Computed values

| formula | space group | method | result |
|---|---|---|---|
| Nd₃Dy | No. 194 | r2SCAN+rVV10 | cell volume (8 atoms) 276.5 Å³ |
| Co2NiPt2 | R3m | PET-OMat-S (machine-learned potential) | unit cell volume (hexagonal axes) 196.1 Å³; number of atoms in the cell 15 |